With hybrid DFT (HSE06), we obtain for AlLuPd (#62) a unit cell volume (Z = 4) of 229.1 Å³ and a volume per atom of 19.09 Å³. Calculations on HfSnGe2O8 (I-4m2) with DFT (LDA) yield a unit cell volume (Z = 2) of 273.8 Å³. Calculations on PbS (lead sulphide) (#131) with PET-MAD-S 1.6 (machine-learned potential) yield a unit cell volume (Z = 2) of 130.4 Å³. Calculations on CdHgSSe (R3m) with DFT (PBE) yield a unit cell volume (hexagonal axes) of 340.7 Å³ and a number of atoms in the cell of 12.